Calculated properties

PET-MAD-S 1.6 (machine-learned potential) run on rhombohedral MgSiPAs (R3m) finished: unit cell volume (hexagonal axes) = 271.0 Å³, number of atoms in the cell = 12
HSE run on tetragonal CdO (cadmium(II) oxide) (I4/mcm) finished: unit cell volume = 274.6 Å³, number of formula units Z = 8
SG4 run on tetragonal SrAuZn2Sn (I4mm) finished: unit cell volume (Z = 2) = 221.3 Å³
N12 run on rhombohedral LiRhSSe (R3m) finished: unit cell volume (hexagonal axes) = 209.2 Å³, number of atoms in the cell = 12